DFT results

crystal  theory  cell volume V (8 atoms) [Å³]
B1 indium nitride  r²SCAN  101.3